DFT results

Within DFT-LDA, alpha-cristobalite GeO2 (P41212) is found to have a unit cell volume of 165.1 Å³ and a number of formula units Z of 4.
Within r2SCAN meta-GGA, cubic NbAg (Pm-3m) is found to have a unit cell volume (Z = 1) of 35.65 Å³.
Within DFT-LDA, orthorhombic titanium orthosilicate (TiSiO4) (Cmmm) is found to have a unit cell volume of 107.4 Å³, a number of formula units Z of 2 and a volume per atom of 8.946 Å³.
trigonal SnSi2Ge3 (P3m1) was studied in r2SCAN meta-GGA, where its cell volume (6 atoms) equals 142.0 Å³ and its volume per atom equals 23.66 Å³.
Within DFT (PBEsol), tetragonal KLaTi2O6 (I-42m) is found to have a unit cell volume (Z = 2) of 234.6 Å³.
tetragonal HgZrF6 (I4_122) was studied in r2SCAN meta-GGA, where its cell volume V (Z = 4) equals 401.0 Å³.
trigonal antimony trisulfide (Sb2S3) (P-3m1) was studied in DFT-LDA, where its volume of the unit cell equals 117.6 Å³ and its number of atoms in the cell equals 5.
Within r2SCAN meta-GGA, AuCu3-type UPb3 (Pm-3m) is found to have a conventional cell volume of 114.8 Å³ and a number of formula units Z of 1.
Within r2SCAN meta-GGA, triclinic La11AgNb4O28 (P1) is found to have a volume of the conventional unit cell of 653.8 Å³, a number of formula units Z of 1 and a volume per atom of 14.86 Å³.
Within r2SCAN meta-GGA, monoclinic SrTiNb2N5 (P2_1/m) is found to have a volume of the conventional unit cell of 953.3 Å³ and a number of formula units Z of 8.
triclinic AuAsSe4 (P-1) was studied in HSE06+D3(BJ), where its volume of the unit cell (12 atoms) equals 325.8 Å³.
Within r²SCAN+D3(BJ), monoclinic C6N12O16 (P2_1/c) is found to have a cell volume V of 794.6 Å³ and a number of formula units Z of 2.
orthorhombic Nb4PdAg (Cmmm) was studied in HSE06 hybrid DFT, where its unit-cell volume equals 203.8 Å³ and its number of formula units Z equals 2.
Within r2SCAN meta-GGA, LiAg2Ge (Fm-3m) is found to have a unit-cell volume (Z = 4) of 258.7 Å³ and a volume per atom of 16.17 Å³.
Within DFT (PBE), tetragonal Mn2NiPd (I4/mmm) is found to have a conventional cell volume (Z = 2) of 105.6 Å³.
Within DFT (PBEsol), cubic ScCu2Al (Fm-3m) is found to have a volume of the unit cell of 230.1 Å³, a number of formula units Z of 4 and a volume per atom of 14.38 Å³.